Computed values

YPtAl2 in Cmcm; r²SCAN; bandwidth of hyperbolic dispersion 0.00 eV; mean imaginary part of the interband dielectric function from 800 to 2500 nm 21
ScCoSi3 in I4mm; r²SCAN; bandwidth of hyperbolic dispersion 0.00 eV; mean imaginary part of the interband dielectric function from 800 to 2500 nm 35
Sr2Pd4AuGe3 in P-4m2; r²SCAN; bandwidth of hyperbolic dispersion 0.00 eV; mean imaginary part of the interband dielectric function from 800 to 2500 nm 34
Ca2Pt2Ge in Fdd2; r²SCAN; bandwidth of hyperbolic dispersion 0.00 eV; mean imaginary part of the interband dielectric function from 800 to 2500 nm 34
Sc2Zn5Sn in Cmcm; r²SCAN; bandwidth of hyperbolic dispersion 0.00 eV; mean imaginary part of the interband dielectric function from 800 to 2500 nm 44
Pd6AlSb2 in P-62m; r²SCAN; bandwidth of hyperbolic dispersion 0.00 eV; mean imaginary part of the interband dielectric function from 800 to 2500 nm 35
Pt2Te in C2/m; r²SCAN; bandwidth of hyperbolic dispersion 0.00 eV; mean imaginary part of the interband dielectric function from 800 to 2500 nm 51
Y2RuZn in P4/mmm; r²SCAN; bandwidth of hyperbolic dispersion 0.00 eV; mean imaginary part of the interband dielectric function from 800 to 2500 nm 24